Computed values

* Zr4HfC5 in #139: PBEsol+SOC electron-phonon coupling strength 0.16, Σλ_ν/λ for the three lowest phonon branches (ν = 1–3) 10 %, superconducting T_c 0.00 K, anisotropic superconducting transition temperature 0.00 K, phonon-enhanced Sommerfeld coefficient 3.3 mJ/(K² mol of formula units), D(E_F) including both spins 0.12 per eV per atom
* In3Te4 in #166: PBEsol+SOC electron-phonon coupling strength 0.42, Σλ_ν/λ for the three lowest phonon branches (ν = 1–3) 24 %, superconducting T_c 0.18 K, anisotropic superconducting transition temperature 0.19 K, McMillan superconducting critical temperature 0.21 K, Allen–Dynes T_c 0.21 K [lab value: superconducting temperature = 1.25 K]